CdTlN3O6 (R3) was studied in vdW-DF-cx, where its me* equals 2.30 m0. Within DFT-r2SCAN, Cu2Te2O5Cl2 (P-4) is found to have a me* of 27.00 m0. TlInCl6 (C2) (-3.6% biaxial strain in the (001) plane) was studied in rev-vdW-DF2, where its me* equals 0.64 m0. Within DFT-r2SCAN, Ca4Sn2S3O5 (Pm) (-0.5% biaxial strain in the (001) plane) is found to have a me* of 0.35 m0. Within r²SCAN+U+rVV10, Br8Mn3Pb (R-3m) is found to have a me* of 2.70 m0. Within r²SCAN+rVV10, S4SnThTl2 (P2/m) is found to have a me* of 0.35 m0. Fr6H2Br3F (Cm) was studied in DFT-HSE06, where its me* equals 0.43 m0. Within r²SCAN+rVV10, C10H12Br4CoN2 (P-1) is found to have a me* of 20.00 m0.